First-principles data

## HfCd (P4/nmm)
SevenNet-0 (machine-learned potential) results
conventional cell volume (4 atoms): 87.66 Å³

## LaPd2As2 (P4/mmm)
PBE+U results
conventional cell volume (5 atoms): 100.9 Å³